Simulation summary

Calculations on CsAgBr2 in P4/mmm with WC (remark: doubtful: it includes the strain energy of another functional's geometry) yield an alloy formation enthalpy from the Fm-3m parent compounds AgBr and CsBr of 298.3 meV per atom.